Computed values

Task: estimate the r²SCAN+rVV10 result for ULMOF-2 (dilithium biphenyldicarboxylate).
Answer: bulk over shear modulus 2.90, longitudinal sound speed 5.47 km/s, transverse sound speed 2.66 km/s, mean sound speed 2.99 km/s, Debye temperature 423 K and minimum lattice thermal conductivity 1.4 W/(m K)

Q: What does r²SCAN+U give for Sr2MnO4 in I4/mmm?
A: The bulk over shear modulus is 1.62, the longitudinal sound speed is 6.79 km/s, the transverse sound speed is 3.95 km/s, the mean sound speed is 4.38 km/s, the Debye temperature is 558 K and the minimum lattice thermal conductivity is 1.5 W/(m K).

Task: estimate the DFT-r2SCAN result for La4ScMg3 in P4/mmm (remark: metallic, and in good metals electrons carry most of the heat).
Answer: bulk over shear modulus 1.66, longitudinal sound speed 3.76 km/s, transverse sound speed 2.17 km/s, mean sound speed 2.41 km/s, Debye temperature 227 K and minimum lattice thermal conductivity 0.45 W/(m K)

Q: What does DFT-r2SCAN give for HfCrP in Pnma (remark: metallic, and in good metals electrons carry most of the heat)?
A: The bulk over shear modulus is 1.39, the longitudinal sound speed is 5.64 km/s, the transverse sound speed is 3.42 km/s, the mean sound speed is 3.78 km/s, the Debye temperature is 458 K and the minimum lattice thermal conductivity is 1.2 W/(m K).

Task: estimate the DFT-r2SCAN result for Zr5Ga3 in P6_3/mcm (remark: metallic, and in good metals electrons carry most of the heat).
Answer: bulk over shear modulus 1.57, longitudinal sound speed 5.57 km/s, transverse sound speed 3.27 km/s, mean sound speed 3.63 km/s, Debye temperature 395 K and minimum lattice thermal conductivity 0.90 W/(m K)

Task: estimate the r²SCAN+rVV10 result for SrCa2Bi2 in P-3m1.
Answer: bulk over shear modulus 1.80, longitudinal sound speed 3.24 km/s, transverse sound speed 1.83 km/s, mean sound speed 2.03 km/s, Debye temperature 181 K and minimum lattice thermal conductivity 0.34 W/(m K)

Q: What does r²SCAN+rVV10 give for MnTi2Te6 in P-3m1 (remark: metallic, and in good metals electrons carry most of the heat)?
A: The bulk over shear modulus is 1.86, the longitudinal sound speed is 2.87 km/s, the transverse sound speed is 1.61 km/s, the mean sound speed is 1.79 km/s, the Debye temperature is 177 K and the minimum lattice thermal conductivity is 0.37 W/(m K).

Q: What does r²SCAN+U give for CoFeP2O7 in P1?
A: The bulk over shear modulus is 2.31, the longitudinal sound speed is 7.03 km/s, the transverse sound speed is 3.68 km/s, the mean sound speed is 4.12 km/s, the Debye temperature is 552 K and the minimum lattice thermal conductivity is 1.6 W/(m K).

Task: estimate the DFT-r2SCAN result for ScCuAl in P-62m (remark: metallic, and in good metals electrons carry most of the heat).
Answer: bulk over shear modulus 2.09, longitudinal sound speed 6.14 km/s, transverse sound speed 3.32 km/s, mean sound speed 3.70 km/s, Debye temperature 433 K and minimum lattice thermal conductivity 1.1 W/(m K)

Task: estimate the r²SCAN+rVV10 result for ordered FeTe0.75S0.25 in P4mm.
Answer: bulk over shear modulus 1.39, longitudinal sound speed 3.00 km/s, transverse sound speed 1.82 km/s, mean sound speed 2.01 km/s, Debye temperature 209 K and minimum lattice thermal conductivity 0.45 W/(m K)

Task: estimate the r²SCAN+U result for Sr3MgMn2O7 in Pmm2 (remark: metallic, and in good metals electrons carry most of the heat).
Answer: bulk over shear modulus 1.98, longitudinal sound speed 6.40 km/s, transverse sound speed 3.52 km/s, mean sound speed 3.92 km/s, Debye temperature 495 K and minimum lattice thermal conductivity 1.3 W/(m K)

Q: What does DFT-r2SCAN give for ScNb6Sn6 in P6/mmm (remark: metallic, and in good metals electrons carry most of the heat)?
A: The bulk over shear modulus is 1.56, the longitudinal sound speed is 5.33 km/s, the transverse sound speed is 3.13 km/s, the mean sound speed is 3.47 km/s, the Debye temperature is 373 K and the minimum lattice thermal conductivity is 0.84 W/(m K).

Q: What does DFT-r2SCAN give for V5Fe6Zn in Immm (remark: metallic, and in good metals electrons carry most of the heat)?
A: The bulk over shear modulus is 1.57, the longitudinal sound speed is 5.73 km/s, the transverse sound speed is 3.36 km/s, the mean sound speed is 3.73 km/s, the Debye temperature is 476 K and the minimum lattice thermal conductivity is 1.3 W/(m K).

Task: estimate the DFT-r2SCAN result for Mn2CoRh9 in P4/mmm (remark: metallic, and in good metals electrons carry most of the heat).
Answer: bulk over shear modulus 1.87, longitudinal sound speed 5.89 km/s, transverse sound speed 3.29 km/s, mean sound speed 3.66 km/s, Debye temperature 457 K and minimum lattice thermal conductivity 1.2 W/(m K)

Q: What does DFT-r2SCAN give for Lu2Si2O7 in P21/c?
A: The bulk over shear modulus is 2.07, the longitudinal sound speed is 6.32 km/s, the transverse sound speed is 3.43 km/s, the mean sound speed is 3.82 km/s, the Debye temperature is 492 K and the minimum lattice thermal conductivity is 1.4 W/(m K).

Task: estimate the DFT-r2SCAN result for NiAuZn in Cm (remark: metallic, and in good metals electrons carry most of the heat).
Answer: bulk over shear modulus 3.13, longitudinal sound speed 4.17 km/s, transverse sound speed 1.97 km/s, mean sound speed 2.22 km/s, Debye temperature 276 K and minimum lattice thermal conductivity 0.79 W/(m K)